crystal & space group & theory & result \\
\hline
NaNpSnBr6 & P-31c & r²SCAN+U & computed smallest valence-to-conduction band separation at the same k-point 2.61 eV; computed electronic band gap Eg with SOC included 2.26 eV \\
monoclinic AuAsO3 & C2/m, monoclinic & r²SCAN & interband contribution to ε2 at 3 eV 0.45; interband contribution to ε2 at 5 eV 4.2 \\